formula; space group; case; theory; remark; result
InFeIr2O7; Imma, orthorhombic; -; PBEsol+SOC; not the ground state; computed VBM–CBM gap 0.0 eV
MnW5Si2; P-4m2, tetragonal; -; GGA-PBEsol; -; "longitudinal wave velocity of the polycrystalline aggregate 5.615 km/s; polycrystalline shear wave velocity 3.045 km/s; Debye temperature from elastic constants 418.7 K"
Rb2YScSe4; P2/m, monoclinic; +1.2% uniaxial strain along [001]; evGW@r²SCAN; -; computed lowest direct bandgap 3.794 eV
BaCaMg2Ge2; P-3m1, trigonal; -; r²SCAN; -; "spectral reflectance R(λ) at 450 nm 47 %; spectral reflectance R(λ) at 550 nm 47 %; spectral reflectance R(λ) at 633 nm 49 %; spectral reflectance R(λ) at 650 nm 48 %"